DFT results

formula & symmetry & functional & remark & result \\
\hline
Ag1 Ca2 La1 Se4 & #10 & r2SCAN+SOC & The undoped crystal's own electrons and holes change the coefficient by 10 μV/K or more up to 10¹⁸ per cm³ at 900 K, and the second set's often at heavier doping and lower temperature too. Those values hang on the gap, and on giving electrons and holes the same relaxation time. r2SCAN usually makes a gap too narrow. HSE06 gives these bands a gap of 1.75 eV & undoped Seebeck coefficient at 900 K in the density-of-states scattering model -724 μV K⁻¹ \\
Ag2In2TeSe3 & C2 & r2SCAN+SOC & The undoped crystal's own electrons and holes change the coefficient by 10 μV/K or more up to 10¹⁸ per cm³ at 600 K and up to 10¹⁹ at 900 K, and the second set's often at heavier doping and lower temperature too. Those values, of which some even have their sign reversed, hang on the gap, and on giving electrons and holes the same relaxation time. r2SCAN usually makes a gap too narrow. HSE06 gives these bands a gap of 0.85 eV & undoped Seebeck coefficient at 300 K in the density-of-states scattering model -624 μV K⁻¹; undoped Seebeck coefficient at 600 K in the density-of-states scattering model -301 μV K⁻¹; undoped Seebeck coefficient at 900 K in the density-of-states scattering model -192 μV K⁻¹ \\
BaCu2SnS4 & P3121 & HSE06+SOC & - & undoped Seebeck coefficient at 900 K in the density-of-states scattering model -889 μV K⁻¹ \\
In4 N12 P6 S1 & #8 & r2SCAN+SOC & The undoped crystal's own electrons and holes change the coefficient by 10 μV/K or more up to 10¹⁹ per cm³ at 900 K, and the second set's often at heavier doping and lower temperature too. Those values hang on the gap, and on giving electrons and holes the same relaxation time. r2SCAN usually makes a gap too narrow. HSE06 gives these bands a gap of 1.52 eV & undoped Seebeck coefficient at 600 K in the density-of-states scattering model -446 μV K⁻¹; undoped Seebeck coefficient at 900 K in the density-of-states scattering model -246 μV K⁻¹ \\